Computed values

Cu3 Ga4 Ge1 La2 (P-4m2, #115) by r²SCAN => La 5d electron count per atom (filled states) 2.2, centre of gravity of the occupied La 5d states with respect to the Fermi energy -2.42 eV, La 4f electron count per atom (filled states) 0.2, centre of gravity of the occupied La 4f states with respect to the Fermi energy -1.76 eV, Cu 3d electron count per atom (filled states) 9.7, centre of gravity of the occupied Cu 3d states with respect to the Fermi energy -3.31 eV
In1 Mg2 Ni1 (P4/mmm, #123) by r²SCAN => Ni 3d electron count per atom (filled states) 9.1, centre of gravity of the occupied Ni 3d states with respect to the Fermi energy -1.65 eV, In 5s electron count per atom (filled states) 1.4, centre of gravity of the occupied In 5s states with respect to the Fermi energy -5.60 eV, In 5p electron count per atom (filled states) 2.8, centre of gravity of the occupied In 5p states with respect to the Fermi energy -3.17 eV
La2ScRh4Sn3 (P-4m2) by r²SCAN => La 5d electron count per atom (filled states) 2.0, centre of gravity of the occupied La 5d states with respect to the Fermi energy -2.25 eV, La 4f electron count per atom (filled states) 0.2, centre of gravity of the occupied La 4f states with respect to the Fermi energy -1.72 eV, Sc 3d electron count per atom (filled states) 1.7, centre of gravity of the occupied Sc 3d states with respect to the Fermi energy -2.09 eV
La3Ni2Cu3 (Cmcm) by r²SCAN => Cu 3d electron count per atom (filled states) 9.7, centre of gravity of the occupied Cu 3d states with respect to the Fermi energy -3.23 eV
Ga3 Pd2 Rh1 (P4/mmm, #123) by r²SCAN => Rh 4d electron count per atom (filled states) 8.4, centre of gravity of the occupied Rh 4d states with respect to the Fermi energy -3.12 eV, Pd 4d electron count per atom (filled states) 9.3, centre of gravity of the occupied Pd 4d states with respect to the Fermi energy -3.77 eV, Ga 4s electron count per atom (filled states) 1.0, centre of gravity of the occupied Ga 4s states with respect to the Fermi energy -7.74 eV
ScTaP (Pnma) by r²SCAN => Sc 3d electron count per atom (filled states) 2.0, centre of gravity of the occupied Sc 3d states with respect to the Fermi energy -1.84 eV, Ta 5d electron count per atom (filled states) 4.2, centre of gravity of the occupied Ta 5d states with respect to the Fermi energy -2.18 eV, P 3p electron count per atom (filled states) 3.8, centre of gravity of the occupied P 3p states with respect to the Fermi energy -4.27 eV
KYCdSe3 (Cmcm) by r²SCAN+rVV10 => K 3p electron count per atom (filled states) 6.0, occupied K 3p band centre relative to the VBM -13.37 eV, Y 4d electron count per atom (filled states) 1.8, Cd 4d electron count per atom (filled states) 10, occupied Cd 4d band centre relative to the VBM -8.11 eV, Se 4p electron count per atom (filled states) 4.9
RbU2O5F (P4/mmm) by r²SCAN+U => Rb 4p electron count per atom (filled states) 5.9, occupied Rb 4p band centre relative to the VBM -9.28 eV, U 6d electron count per atom (filled states) 1.5, occupied U 6d band centre relative to the VBM -3.63 eV, U 5f electron count per atom (filled states) 2.5, occupied U 5f band centre relative to the VBM -1.42 eV
Ag1 Mn1 Te3 (R-3, #148) by r²SCAN+rVV10 => Te 5p electron count per atom (filled states) 4.4, centre of gravity of the occupied Te 5p states with respect to the Fermi energy -2.78 eV
Ca1 Ge2 Ir1 Y1 (C2/m, #12) by r²SCAN => Y 4d electron count per atom (filled states) 2.1, centre of gravity of the occupied Y 4d states with respect to the Fermi energy -2.55 eV, Ir 5d electron count per atom (filled states) 8.2, centre of gravity of the occupied Ir 5d states with respect to the Fermi energy -2.68 eV, Ge 4s electron count per atom (filled states) 1.5, centre of gravity of the occupied Ge 4s states with respect to the Fermi energy -8.75 eV
C<sub>16</sub>H<sub>16</sub>O<sub>4</sub>S (P-1, #2) by r²SCAN+rVV10 => S 3p electron count per atom (filled states) 1.7, occupied S 3p band centre relative to the VBM -6.42 eV
Ga1 Pt3 (I4/mcm, #140) by r²SCAN => Pt 5d electron count per atom (filled states) 8.9, centre of gravity of the occupied Pt 5d states with respect to the Fermi energy -3.37 eV, Ga 4s electron count per atom (filled states) 1.2, centre of gravity of the occupied Ga 4s states with respect to the Fermi energy -7.20 eV, Ga 4p electron count per atom (filled states) 2.1, centre of gravity of the occupied Ga 4p states with respect to the Fermi energy -4.88 eV
Au2 Ca1 Si2 (I4/mmm, #139) by r²SCAN => Au 5d electron count per atom (filled states) 9.6, centre of gravity of the occupied Au 5d states with respect to the Fermi energy -5.53 eV, Si 3p electron count per atom (filled states) 3.4, centre of gravity of the occupied Si 3p states with respect to the Fermi energy -3.81 eV
Au6 Hf2 Zn1 (C2/m, #12) by r²SCAN => Hf 5d electron count per atom (filled states) 3.2, centre of gravity of the occupied Hf 5d states with respect to the Fermi energy -3.20 eV, Au 5d electron count per atom (filled states) 9.6, centre of gravity of the occupied Au 5d states with respect to the Fermi energy -5.16 eV, Zn 3d electron count per atom (filled states) 10, centre of gravity of the occupied Zn 3d states with respect to the Fermi energy -7.59 eV
At1 Cl4 Tl5 (C2/m, #12) by r²SCAN+rVV10 => Tl 6s electron count per atom (filled states) 1.9, occupied Tl 6s band centre relative to the VBM -3.82 eV, Tl 6p electron count per atom (filled states) 0.8, At 6p electron count per atom (filled states) 5.1, occupied At 6p band centre relative to the VBM -1.18 eV, Cl 3p electron count per atom (filled states) 5.4
Br6 Hg1 K2 Pd1 (P2<sub>1</sub>/c, #14) by r²SCAN+rVV10 => K 3p electron count per atom (filled states) 6.0, occupied K 3p band centre relative to the VBM -12.90 eV, Hg 5d electron count per atom (filled states) 9.9, occupied Hg 5d band centre relative to the VBM -6.52 eV, Pd 4d electron count per atom (filled states) 8.9, occupied Pd 4d band centre relative to the VBM -1.94 eV
Ga1 In1 Pd2 Sr1 (P4/nmm, #129) by r²SCAN => Ga 4s electron count per atom (filled states) 1.4, centre of gravity of the occupied Ga 4s states with respect to the Fermi energy -6.54 eV, Ga 4p electron count per atom (filled states) 2.3, centre of gravity of the occupied Ga 4p states with respect to the Fermi energy -2.61 eV
Cr2 Eu1 Na1 O8 (I-4m2, #119) by r²SCAN => O 2p electron count per atom (filled states) 4.7, occupied O 2p band centre relative to the VBM -2.02 eV
Co1 Sb3 Sm1 (Pbcm, #57) by r²SCAN => Sb 5p electron count per atom (filled states) 3.4, centre of gravity of the occupied Sb 5p states with respect to the Fermi energy -3.25 eV
Pd4PtSn10 (R-3m) by r²SCAN => Sn 5p electron count per atom (filled states) 2.5, centre of gravity of the occupied Sn 5p states with respect to the Fermi energy -3.70 eV
Au4 Ca1 Ge2 (C2/m, #12) by r²SCAN => Au 5d electron count per atom (filled states) 9.7, centre of gravity of the occupied Au 5d states with respect to the Fermi energy -4.67 eV, Ge 4s electron count per atom (filled states) 1.5, centre of gravity of the occupied Ge 4s states with respect to the Fermi energy -9.12 eV, Ge 4p electron count per atom (filled states) 3.2, centre of gravity of the occupied Ge 4p states with respect to the Fermi energy -3.69 eV
Ag5GeO4 (P21/c) by r²SCAN => Ag 4d electron count per atom (filled states) 9.8, occupied Ag 4d band centre relative to the VBM -2.78 eV, Ge 4s electron count per atom (filled states) 0.5, occupied Ge 4s band centre relative to the VBM -7.63 eV, Ge 4p electron count per atom (filled states) 1.0, occupied Ge 4p band centre relative to the VBM -4.82 eV
YAuAl3 (I4mm) by r²SCAN => Y 4d electron count per atom (filled states) 2.1, centre of gravity of the occupied Y 4d states with respect to the Fermi energy -2.30 eV, Au 5d electron count per atom (filled states) 9.5, centre of gravity of the occupied Au 5d states with respect to the Fermi energy -5.99 eV, Al 3p electron count per atom (filled states) 2.3, centre of gravity of the occupied Al 3p states with respect to the Fermi energy -3.52 eV
Co1 Ga1 Sc4 (C2/c, #15) by r²SCAN => Sc 3d electron count per atom (filled states) 1.8, centre of gravity of the occupied Sc 3d states with respect to the Fermi energy -1.43 eV, Co 3d electron count per atom (filled states) 7.9, centre of gravity of the occupied Co 3d states with respect to the Fermi energy -1.97 eV, Ga 4s electron count per atom (filled states) 1.3, centre of gravity of the occupied Ga 4s states with respect to the Fermi energy -6.36 eV